Q: What does r²SCAN+rVV10 give for K2NaAlP2 (No. 72)?
A: The energy offset between the first and second valence bands is 0.28 eV.

Task: estimate the r²SCAN+rVV10 result for Hg2BrF2 (P-1).
Answer: energy offset between the first and second valence bands 0.06 eV

Task: estimate the r²SCAN+rVV10 result for Rb3Ac2ScS6 (No. 12).
Answer: energy offset between the first and second valence bands 0.00 eV

Task: estimate the r²SCAN+rVV10 result for Sb2SiTe4 (No. 166).
Answer: energy offset between the first and second valence bands 0.76 eV

Task: estimate the r2SCAN result for BiP3O9 (No. 14).
Answer: energy offset between the first and second valence bands 0.00 eV

Task: estimate the r²SCAN+rVV10 result for Rb2YAcS4 (No. 10).
Answer: energy offset between the first and second valence bands 0.00 eV

Task: estimate the r2SCAN result for GaNbO4 (No. 13).
Answer: energy offset between the first and second valence bands 0.01 eV

Q: What does r2SCAN give for LiAg2VO4 (No. 82)?
A: The energy offset between the first and second valence bands is 0.24 eV.

Q: What does r2SCAN give for Cs2CdCr4O14·2H2O (No. 2)?
A: The energy offset between the first and second valence bands is 0.05 eV.

Q: What does r2SCAN give for ordered K0.4Na0.6H (No. 12)?
A: The energy offset between the first and second valence bands is 0.36 eV.

Q: What does r2SCAN give for Sr4HgF10 (I4/m)?
A: The energy offset between the first and second valence bands is 0.00 eV.

Q: What does r²SCAN+rVV10 give for RaHgO2 (No. 166)?
A: The energy offset between the first and second valence bands is 0.00 eV.

Q: What does r2SCAN give for LaAuN (No. 139)?
A: The energy offset between the first and second valence bands is 0.46 eV.

Q: What does r2SCAN give for CsRb2LaF6 (No. 12)?
A: The energy offset between the first and second valence bands is 0.03 eV.

Q: What does r²SCAN+rVV10 give for Sr2ZnSbAs (No. 36)?
A: The energy offset between the first and second valence bands is 0.38 eV.

Q: What does r2SCAN give for K3BiTa2O9 (P-3m1)?
A: The energy offset between the first and second valence bands is 0.00 eV.